Calculated properties

With GGA-PBE, we obtain for CdPbTi2 (space group Imma, orthorhombic) a cell volume V (32 atoms) of 635.2 Å³.
Calculations on As2S4Sn3Te2 (space group R-3m, rhombohedral) with r2SCAN+rVV10 yield a conventional cell volume (hexagonal axes) of 817.1 Å³ and a number of formula units Z of 3.
With r²SCAN, we obtain for Ba2PdTe (space group Imma) a unit cell volume (Z = 8) of 1269 Å³.
Calculations on Pd2AuSn (space group P4/mmm) with SCAN+rVV10 yield a volume of the unit cell of 132.1 Å³ and a number of atoms in the cell of 8.
Calculations on WRu2Ga (space group P4/mmm) with r²SCAN yield a volume of the unit cell (Z = 1) of 56.23 Å³ and a volume per atom of 14.06 Å³.
Calculations on MnI2 (space group P-3m1) with revPBE (remark: it relaxed far from the starting structure) yield a unit-cell volume (3 atoms) of 146.0 Å³.
With revTPSS, we obtain for Al2HfMg (space group P4/mmm, tetragonal) a unit cell volume of 71.21 Å³ and a number of formula units Z of 1.
Calculations on Co2GeSm2 (space group Fdd2, orthorhombic) with GGA-PBE yield a unit-cell volume (40 atoms) of 765.6 Å³.
Calculations on Ga2Al3Sb5 (space group I-4m2) with GGA-PBEsol yield a volume of the conventional unit cell of 578.5 Å³ and a number of formula units Z of 2.
Calculations on Al2AsN (space group Cm, monoclinic) with GGA-PBEsol yield a volume of the conventional unit cell of 249.3 Å³ and a number of formula units Z of 4.
Calculations on CuAu-ordered CuInS2 (space group P-4m2) with MS2 yield a conventional cell volume of 85.01 Å³ and a number of atoms in the cell of 4.
Calculations on ZrSi2O6 (space group C222) with SevenNet-0 (machine-learned potential) yield a unit cell volume of 318.1 Å³ and a number of formula units Z of 2.
With r2SCAN+D3(BJ), we obtain for C10H6Br2CuI4N2 (space group P-1, triclinic) a unit cell volume (25 atoms) of 444.0 Å³ and a volume per atom of 17.76 Å³.
Calculations on CaY3CuAu3Si4 (space group C2/m) with r²SCAN yield a volume of the unit cell (Z = 4) of 981.6 Å³.
With r2SCAN+rVV10, we obtain for As6Ce2Sr3Th (space group C2/m, monoclinic) a unit cell volume (Z = 2) of 688.3 Å³.
Calculations on CoFeNi6 (space group R-3m, rhombohedral) with MEAM (force field) yield a unit cell volume (hexagonal axes, 24 atoms) of 267.3 Å³.
Calculations on NiFe (space group P2/m) with GGA-PBEsol yield a unit-cell volume of 86.32 Å³ and a number of atoms in the cell of 8.
Calculations on Ga4Se5S (space group Cm) with r2SCAN+D4 yield a unit cell volume of 528.3 Å³ and a number of formula units Z of 2.
Calculations on Hf2CoOs (space group Fm-3m) with r²SCAN yield a unit cell volume (Z = 4) of 266.4 Å³.
Calculations on Ag2AlZn (space group P4/mmm, tetragonal) with r²SCAN yield a unit cell volume of 62.96 Å³, a number of atoms in the cell of 4 and a volume per atom of 15.74 Å³.
With r2SCAN+D4, we obtain for O5SZr (space group Cmcm, orthorhombic) a unit cell volume (Z = 4) of 458.1 Å³.
With GGA-PBEsol, we obtain for Co2IrLa (space group C2/m, monoclinic) (remark: doubtful: it relaxed to a cell whose proportions differ from the given one's by over 8%) a cell volume of 144.7 Å³ and a number of atoms in the cell of 8.
Calculations on MgRh5 (space group R32, rhombohedral) with PET-OMAD-S (machine-learned potential) yield a unit cell volume (hexagonal axes, 18 atoms) of 246.7 Å³ and a volume per atom of 13.71 Å³.
With PET-OMat-S (machine-learned potential), we obtain for Mg3Pt3Ga2 (space group Immm) a unit cell volume (16 atoms) of 257.5 Å³ and a volume per atom of 16.09 Å³.